Calculated properties

Crystal & Space group & Method & Remark & Result \\
\hline
monoclinic Sr$_{3}$MgCo$_{2}$O$_{6}$ & No. 5 & hybrid DFT (HSE06) & not the ground state & cell volume V 366.2 Å³; number of formula units Z 2 \\
SrBiO2Cl & Cmcm & hybrid DFT (HSE06) & - & conventional cell volume (Z = 4) 404.0 Å³ \\
tetragonal LaSb$_{2}$O$_{4}$I & No. 123 & hybrid DFT (HSE06) & - & unit cell volume (Z = 1) 146.2 Å³ \\
cubic HfTiFeIr & No. 216 & MACE-MPA-0 (machine-learned potential) & - & conventional cell volume 248.2 Å³; number of formula units Z 4 \\
Bi2TiO5 & Cmc21 & DFT (LDA) & - & unit cell volume (Z = 4) 472.4 Å³ \\
trigonal HfSi$_{5}$C$_{3}$Ge$_{3}$ & No. 156 & MACE-MPA-0 (machine-learned potential) & - & cell volume 180.0 Å³; number of formula units Z 1 \\
monoclinic InBiSe$_{2}$ & No. 8 & DFT-PBEsol & - & unit cell volume 226.0 Å³; number of formula units Z 2 \\
tetragonal MoSn$_{2}$O$_{6}$ & No. 136 & DFT (r2SCAN) & - & conventional cell volume 214.6 Å³; number of formula units Z 2 \\
orthorhombic GaPO$_{4}$ & No. 63 & DFT-PBE & - & cell volume V (24 atoms) 259.2 Å³ \\
cubic MoNb & No. 227 & LAK & - & unit cell volume 281.3 Å³; number of atoms in the cell 16 \\
cubic CoFe$_{2}$O$_{4}$ & No. 227 & DFT-PBEsol & - & unit cell volume 521.0 Å³; number of atoms in the cell 56 \\
rhombohedral Ag$_{6}$VF$_{12}$ & No. 148 & DFT (r2SCAN) & - & unit cell volume (hexagonal axes, 57 atoms) 852.1 Å³ \\
trigonal ordered Ta$_{1.5}$Nb$_{0.5}$MoC$_{3}$ & No. 156 & HISS & - & volume of the conventional unit cell 127.3 Å³; number of atoms in the cell 12 \\
InGaAlSb3 & P3m1 & DFT-PBE & - & conventional cell volume (Z = 1) 193.3 Å³; volume per atom 32.22 Å³ \\
triclinic Bi$_{3}$SbSTe$_{5}$ & No. 1 & r2SCAN+D3(BJ) & - & unit cell volume 330.9 Å³; number of atoms in the cell 10 \\
orthorhombic Sb$_{2}$TiFeO$_{6}$ & No. 25 & DFT-PBE & not the ground state & cell volume 138.3 Å³; number of atoms in the cell 10 \\
monoclinic Cd$_{5}$Zn$_{3}$Te$_{8}$ & No. 8 & PET-OMAD-S (machine-learned potential) & - & cell volume 1017 Å³; number of formula units Z 2 \\
Mg3CdS4 & P-43m & AM05 & - & volume of the unit cell 189.7 Å³; number of formula units Z 1 \\
monoclinic Nb$_{3}$Al$_{8}$ & No. 12 & PET-OMat-S (machine-learned potential) & - & cell volume 357.2 Å³; number of formula units Z 2 \\
CoPd2Ni & P4/mmm & DFT-PBE & - & unit-cell volume (Z = 1) 53.10 Å³ \\
orthorhombic CaZn$_{2}$AlSi & No. 44 & HSEsol & - & cell volume (10 atoms) 181.0 Å³; volume per atom 18.10 Å³ \\
monoclinic Be$_{8}$Se$_{9}$ & No. 8 & r2SCAN+rVV10 & - & unit cell volume 1217 Å³; number of atoms in the cell 68 \\
RbSb & P21/c & r2SCAN+rVV10 & - & unit cell volume 662.1 Å³; number of formula units Z 8 \\
monoclinic SiPN$_{3}$ & No. 4 & DFT (r2SCAN) & - & unit cell volume 111.8 Å³; number of formula units Z 2 \\
tetragonal La$_{2}$Cu$_{2}$O$_{5}$ & No. 84 & DFT (r2SCAN) & - & cell volume (Z = 2) 244.4 Å³; volume per atom 13.58 Å³ \\
CaLaAlO4 & C2/m & hybrid DFT (HSE06) & - & unit-cell volume (Z = 4) 337.7 Å³ \\
tetragonal CaIn$_{2}$S$_{4}$ & No. 82 & DFT (r2SCAN) & - & unit cell volume (14 atoms) 374.5 Å³ \\
trigonal In$_{2}$AlP$_{3}$ & No. 156 & PET-MAD-S 1.6+D3(BJ) (machine-learned potential) & - & cell volume 141.5 Å³; number of atoms in the cell 6; volume per atom 23.58 Å³ \\
cubic ScAgZn$_{2}$ & No. 225 & HSE03 & - & unit cell volume 270.2 Å³; number of formula units Z 4 \\
tetragonal YSc$_{2}$InN & No. 123 & hybrid DFT (HSE06) & - & cell volume V 95.82 Å³; number of formula units Z 1 \\
monoclinic Gd(OH)$_{2}$I & No. 11 & r2SCAN+rVV10 & - & conventional cell volume (12 atoms) 172.0 Å³; volume per atom 14.33 Å³ \\
Mn2RhGe3 & Cmmm & DFT (r2SCAN) & - & unit cell volume (12 atoms) 192.1 Å³ \\